DFT results

When trigonal Mn1 Ni1 Se2 in P-3m1 is calculated with DFT (r2SCAN), the Curie point is 562 K, the mean-field ordering temperature is 665 K, the Curie-Weiss temperature θCW is -409 K, the total magnon bandwidth W_mag is 264 meV, the spin-wave exchange stiffness D is 685 meV Å² and the Aex is 12 pJ/m.

We ran r2SCAN+U+rVV10 on Cs2MnCl5 in I4mm and found that its Curie point is 26 K, its mean-field ordering temperature is 34 K, its Curie-Weiss temperature θCW is 34 K, its total magnon bandwidth W_mag is 8.7 meV, its spin-wave exchange stiffness D is 35 meV Å² and its Aex is 0.22 pJ/m.

When rhombohedral ordered Mg0.5Zn0.5MnO3 in R3 is calculated with r2SCAN+U, the Curie point is 38 K, the mean-field ordering temperature is 58 K, the Curie-Weiss temperature θCW is 58 K, the total magnon bandwidth W_mag is 16 meV, the spin-wave exchange stiffness D is 19 meV Å² and the Aex is 0.47 pJ/m.

We ran r2SCAN+U on tetragonal Ni2 O4 Zn1 in I4_1/a (remark: Some of its fitted couplings may be false, so none of these values can be relied on) and found that its Curie point is 79 K, its mean-field ordering temperature is 92 K, its Curie-Weiss temperature θCW is 92 K, its total magnon bandwidth W_mag is 72 meV, its spin-wave exchange stiffness D is 174 meV Å² and its Aex is 2.0 pJ/m.

We ran r2SCAN+U on cubic Ba2 Mn1 O6 U1 in Fm-3m and found that its Curie point is 46 K, its mean-field ordering temperature is 56 K, its Curie-Weiss temperature θCW is 56 K and its total magnon bandwidth W_mag is 11 meV. As measured, it has a Curie temperature of 55 K and a Curie-Weiss temperature of -5 K ((NH4)3FeF6 type, fit from 77 to 1200 K, magnetic susceptibility).

We ran r2SCAN+U on monoclinic Co3 F5 O1 in Cm and found that its Curie point is 146 K, its mean-field ordering temperature is 349 K, its Curie-Weiss temperature θCW is -298 K and its total magnon bandwidth W_mag is 73 meV.

We ran DFT (r2SCAN) on orthorhombic Ba8 In2 Mg1 in Immm and found that its Curie point is 117 K, its mean-field ordering temperature is 147 K and its Curie-Weiss temperature θCW is -27 K.

We ran DFT (r2SCAN) on VNi4Pd3 in I4/mmm and found that its Curie point is 102 K, its mean-field ordering temperature is 127 K, its Curie-Weiss temperature θCW is 127 K and its total magnon bandwidth W_mag is 135 meV.

When TlFeTc2O8 in P-1 is calculated with DFT (r2SCAN), the Curie point is 314 K, the mean-field ordering temperature is 628 K, the Curie-Weiss temperature θCW is 628 K and the total magnon bandwidth W_mag is 168 meV.

When trigonal Br7 Cr3 Se1 in P3m1 is calculated with r2SCAN+U+rVV10, the Curie point is 63 K, the mean-field ordering temperature is 240 K, the Curie-Weiss temperature θCW is 240 K, the total magnon bandwidth W_mag is 67 meV, the spin-wave exchange stiffness D is 36 meV Å² and the Aex is 0.46 pJ/m.

When Ba2MgTaO6 in Fm-3m is calculated with DFT (r2SCAN), the Curie point is 133 K, the mean-field ordering temperature is 175 K, the Curie-Weiss temperature θCW is 175 K and the total magnon bandwidth W_mag is 879 meV.

We ran DFT (r2SCAN) on rhombohedral Cl6 Cs1 Re1 in R-3 and found that its Curie point is 179 K, its mean-field ordering temperature is 246 K, its Curie-Weiss temperature θCW is 246 K and its total magnon bandwidth W_mag is 125 meV.

We ran DFT (r2SCAN) on hexagonal Ba1 Ir3 Zn2 in P6/mmm and found that its Curie point is 88 K, its mean-field ordering temperature is 115 K, its Curie-Weiss temperature θCW is 115 K and its total magnon bandwidth W_mag is 371 meV.

When cubic Ba2 Ir1 O6 Sc1 in Fm-3m is calculated with DFT (r2SCAN), the Curie point is 242 K, the mean-field ordering temperature is 328 K, the Curie-Weiss temperature θCW is 328 K and the total magnon bandwidth W_mag is 131 meV.

When monoclinic Co1 Ge1 Na2 O4 in Pc is calculated with r2SCAN+U, the Curie point is 1.2 K, the mean-field ordering temperature is 2.2 K, the Curie-Weiss temperature θCW is 2.2 K, the total magnon bandwidth W_mag is 0.93 meV, the spin-wave exchange stiffness D is 0.58 meV Å² and the Aex is 0.01 pJ/m.

We ran DFT (r2SCAN) on hexagonal C2 Ge1 Sb1 V4 in P-6m2 and found that its Curie point is 132 K, its mean-field ordering temperature is 219 K, its Curie-Weiss temperature θCW is 219 K and its total magnon bandwidth W_mag is 372 meV.